Simulation summary

We ran rVV10 on HfZr2S2Se4 (space group P3m1) and found that its atomic volume is 25 Å³ per atom.